DFT results

DFT-HSE06 predicts that Ge2SeS in Pmc21 has a net moment of 0.00 μB/formula unit.
DFT-PBEsol gives ZrVAs in I4/mmm a total magnetic moment of 0.00 μB per formula unit.